Simulation summary

Calculations on kappa-phase BHf9Mo4 with r2SCAN yield a conventional cell volume (Z = 2) of 533.7 Å³.

With r2SCAN, we obtain for Sc8Ti31RuN40 (scandium titanium ruthenium nitride) [P4/m] a cell volume (80 atoms) of 785.6 Å³ and a volume per atom of 9.820 Å³.

With PET-MAD-S 1.6 (machine-learned potential), we obtain for CsFGeI2 [P4/mmm] a volume of the unit cell of 166.1 Å³ and a number of atoms in the cell of 5.

Calculations on Sc3ZrIn2C2 (scandium zirconium indium carbide) [P-3m1] with PET-OMAD-S (machine-learned potential) yield a cell volume (16 atoms) of 288.3 Å³.

With LDA, we obtain for KO [C2/m] a unit cell volume (8 atoms) of 140.7 Å³ and a volume per atom of 17.59 Å³.

Calculations on Sc2NbZn [P4/mmm] with MACE-MPA-0 (machine-learned potential) yield a cell volume V (4 atoms) of 79.45 Å³ and a volume per atom of 19.86 Å³.

Calculations on HfZr2N [Cmc21] with MACE-MPA-0 (machine-learned potential) yield a unit cell volume (Z = 4) of 287.2 Å³.

Calculations on antiperovskite Cr3NPt with revTPSS (remark: not the ground state; doubtful) yield a unit cell volume (Z = 1) of 54.87 Å³.

With PBEsol, we obtain for beta-strontium disilicide [I41/amd] a volume of the unit cell (12 atoms) of 264.4 Å³.

Calculations on Li2MgHf2N4 (lithium magnesium hafnium nitride) [R-3m] with r2SCAN yield a volume of the conventional unit cell (hexagonal axes, 27 atoms) of 282.1 Å³ and a volume per atom of 10.45 Å³.

Calculations on GePtSi2Zr2 [Pmn21] with PBEsol yield a unit-cell volume (12 atoms) of 196.9 Å³.

With r2SCAN, we obtain for intermetallic HfPd3 [P63/mmc] a unit cell volume (8 atoms) of 126.4 Å³.

With PBEsol, we obtain for ordered Sn0.625Ge0.125Si0.25 [I-42m] a unit cell volume of 466.9 Å³, a number of atoms in the cell of 16 and a volume per atom of 29.18 Å³.

With PBEsol, we obtain for HfLiNO [Pmmn] a unit cell volume of 84.47 Å³ and a number of atoms in the cell of 8.

Calculations on intermetallic WMnFeAl [F-43m] with LDA yield a conventional cell volume of 190.7 Å³, a number of formula units Z of 4 and a volume per atom of 11.92 Å³.

With r2SCAN+SOC, we obtain for intermetallic Nb3Rh [Pm-3n] a cell volume of 136.4 Å³ and a number of atoms in the cell of 8.

Calculations on Cd5ZnO6 (cadmium zinc oxide) [P-4m2] with PBEsol yield a cell volume (12 atoms) of 225.4 Å³ and a volume per atom of 18.78 Å³.

Calculations on Sb2Te3 (antimony tritelluride) [R-3c] with SevenNet-l3i5 (machine-learned potential) yield a unit cell volume (hexagonal axes, Z = 6) of 1136 Å³.

With r2SCAN+rVV10+SOC, we obtain for SSeW [P-6m2] a cell volume V of 232.2 Å³ and a number of formula units Z of 4.

Calculations on As2BaLi2NiRb2S2 [Pmma] with r2SCANh yield a cell volume (20 atoms) of 487.8 Å³.

With r2SCAN, we obtain for Ag2KPSe4 [I222] a unit cell volume (Z = 2) of 419.9 Å³.

Calculations on Al2Se3 (dialuminum triselenide) [Imm2] with SOGGA yield a cell volume of 241.6 Å³ and a number of formula units Z of 2.

Calculations on BaAs (barium arsenide) [P63/mmc] with optPBE-vdW yield a volume of the unit cell (4 atoms) of 145.0 Å³.

With r2SCAN, we obtain for intermetallic VMnGa5 [P4/mbm] a volume of the unit cell of 433.7 Å³ and a number of atoms in the cell of 28.

With r2SCAN+rVV10, we obtain for Pb2InI5 (lead indium iodide) [I4/mcm] a volume of the unit cell (32 atoms) of 1183 Å³.

With r2SCAN, we obtain for double perovskite barium magnesium tungstate [Fm-3m] a unit cell volume of 538.4 Å³, a number of formula units Z of 4 and a volume per atom of 13.46 Å³.

With PBEsol, we obtain for EuNb2O6 [P4/mmm] a conventional cell volume of 121.6 Å³ and a number of formula units Z of 1.

Calculations on FLiO9W3 [Cc] with r2SCAN yield a unit cell volume (56 atoms) of 713.4 Å³.

Calculations on SbSi [P6/mmm] with PET-MAD-S 1.6 (machine-learned potential) yield a volume of the conventional unit cell (2 atoms) of 45.48 Å³.

Calculations on BiSbSe3 [P-1] with MACE-MPA-0 (machine-learned potential) yield a cell volume V of 639.9 Å³ and a number of atoms in the cell of 20.

With HSE06, we obtain for intermetallic MgTiCu4 [F-43m] a cell volume of 334.1 Å³ and a number of formula units Z of 4.

Calculations on ordered Si0.5Sn0.5 [Fmmm] with PBEsol yield a volume of the conventional unit cell of 450.7 Å³ and a number of atoms in the cell of 16.